| formula | method | remark | work function Φ of the detached electrode [eV] | work of adhesion Wad for rigid separation [J/m2] |
|---|---|---|---|---|
| Ti3Nb/amorphous HfO2 stack | DFT-r2SCAN | a learned potential made the glass | 3.69 | 4.02 |
| Hf3Ba/amorphous Al2O3 stack | DFT-r2SCAN | a learned potential made the glass | 2.341 | 2.149 |
| crystalline Zr3TiC4/amorphous ZrO2 stack | DFT-r2SCAN | a learned potential made the glass | 3.886 | 2.080 |
| crystalline VAlN2 on amorphous ZrO2 | DFT-r2SCAN | a learned potential made the glass | 2.620 | 2.352 |
| crystalline HfTiC2/amorphous HfSiO4 stack, with 2 interfacial O atoms per nm² | DFT-r2SCAN | a learned potential made the glass | 4.527 | 2.531 |
| Sn3Pt on amorphous Al2O3 | DFT-r2SCAN | a learned potential made the glass | 4.267 | 0.393 |
| crystalline Re3Zr/amorphous ZrO2 stack, with 4.5 interfacial O atoms per nm² | DFT-r2SCAN | a learned potential made the glass | 4.816 | 4.039 |
| crystalline Zr3HfC4/amorphous Al2O3 stack | DFT-r2SCAN | a learned potential made the glass | 3.911 | 1.626 |
| crystalline AgCd/amorphous HfSiO4 stack | DFT-r2SCAN | a learned potential made the glass | 4.381 | 0.259 |
| BiRu/amorphous HfO2 stack | DFT-r2SCAN | a learned potential made the glass | 4.022 | 0.154 |
| crystalline MoTaC2/amorphous ZrO2 stack | DFT-r2SCAN | a learned potential made the glass | 3.890 | 1.756 |
| crystalline Nb3Al/amorphous ZrO2 stack, with 2 interfacial O atoms per nm² | DFT-r2SCAN | a learned potential made the glass | 4.439 | 3.241 |
| PtRu/amorphous HfO2 stack | DFT-r2SCAN | a learned potential made the glass | 4.99 | 1.78 |
| Sc/amorphous ZrO2 stack | DFT-r2SCAN | a learned potential made the glass | 3.192 | 5.101 |
| crystalline AlRu/amorphous ZrO2 stack, with 2 interfacial O atoms per nm² | DFT-r2SCAN | a learned potential made the glass | 4.892 | 2.829 |
| NbW/amorphous HfO2 stack | DFT-r2SCAN | a learned potential made the glass | 3.758 | 2.855 |
| Tc3La/amorphous ZrO2 stack | DFT-r2SCAN | a learned potential made the glass | 2.815 | 3.071 |
| SnTi/amorphous Al2O3 stack | DFT-r2SCAN | a learned potential made the glass | 4.181 | 0.758 |
| Ir3Ti/amorphous HfO2 stack | DFT-r2SCAN | a learned potential made the glass | 4.19 | 2.60 |
| MnRu/amorphous ZrO2 stack | DFT-r2SCAN | a learned potential made the glass | 4.40 | 2.28 |
| CaIr/amorphous Al2O3 stack | DFT-r2SCAN | a learned potential made the glass | 2.65 | 2.10 |